compound; space group; functional; remark; result
SrLaPd2Sb2; P-3m1; HSE; -; volume of the unit cell (6 atoms) 158.2 Å³
K2LuSbSe4; P2/m; r²SCAN+rVV10; -; "volume of the unit cell 225.0 Å³; number of atoms in the cell 8; volume per atom 28.12 Å³"
WN; R-3m; GGA-PBE; -; "volume of the unit cell (hexagonal axes) 190.8 Å³; number of formula units Z 6"
HfNbCoGe₂; C2/m, No. 12; MACE-MPA-0 (machine-learned potential); -; "volume of the unit cell 317.8 Å³; number of formula units Z 4; volume per atom 15.89 Å³"
CuSc₂S₃Cl; R3̄m, No. 166; r²SCAN+D3; -; "volume of the unit cell (hexagonal axes, Z = 6) 856.4 Å³; volume per atom 20.39 Å³"
Bi₈Ge₆O₂₃; P1, No. 1; r²SCAN+rVV10; -; "volume of the unit cell (37 atoms) 567.2 Å³; volume per atom 15.33 Å³"
In₂GaP₃; Immm, No. 71; PET-MAD-S 1.6 (machine-learned potential); -; volume of the unit cell (Z = 2) 233.1 Å³
Ti₂MoNi; Cmmm, No. 65; GGA-PBEsol; doubtful: it relaxed to a cell whose proportions differ from the given one's by over 8%; "volume of the unit cell 114.0 Å³; number of formula units Z 2"
SnGeN2; R-3m; GGA-PBEsol; -; "volume of the unit cell (hexagonal axes) 162.9 Å³; number of formula units Z 3"
Zn₂Cd₂STe₃; C2, No. 5; PBEsol+D3; -; "volume of the unit cell 448.2 Å³; number of formula units Z 2; volume per atom 28.02 Å³"
SnSiO₄; Pmn2₁, No. 31; MACE-MPA-0 (machine-learned potential); -; "volume of the unit cell (12 atoms) 122.7 Å³; volume per atom 10.23 Å³"
La₄Ag₅Au; Amm2, No. 38; PET-MAD-S 1.6 (machine-learned potential); -; "volume of the unit cell 520.9 Å³; number of formula units Z 2"
NiCuZn; I4mm; r²SCAN; -; volume of the unit cell (Z = 2) 69.66 Å³
Y₂InN₃; P3̄m1, No. 164; PW91; -; volume of the unit cell (Z = 1) 85.51 Å³
HfPdAu₄; C2/m, No. 12; r²SCAN; -; volume of the unit cell (Z = 2) 207.2 Å³
BaSr₂CaSe₃S; Pm, No. 6; PET-OMat-S (machine-learned potential); -; volume of the unit cell (8 atoms) 247.2 Å³